Q: What does HSE06 give for Zn4PdO6 (C2/m)?
A: The total spin moment is 0.00 μB per formula unit.

Task: estimate the PBE result for Fe5Ni (Cmmm).
Answer: total spin moment 13.82 μB per formula unit

Task: estimate the r2SCAN result for AgAl7W12O48 (P1) (remark: the magnetic order is undecided).
Answer: total spin moment 2.00 μB per formula unit

Task: estimate the r2SCAN+SOC result for CrIr5 (Cmmm).
Answer: total spin moment 1.10 μB per formula unit

Task: estimate the r2SCAN+U result for BeV2O6 (C2/c) (remark: the magnetic order is undecided).
Answer: total spin moment 0.00 μB per formula unit

Q: What does r2SCAN give for Cs3AmF7 (Cm)?
A: The total spin moment is 5.00 μB per formula unit.

Task: estimate the r2SCAN+rVV10 result for Sc2InCl2F5 (I4/mmm).
Answer: total spin moment 0.00 μB per formula unit

Q: What does r2SCAN give for Ca2NiOsO6 (P21/c)?
A: The total spin moment is 0.00 μB per formula unit.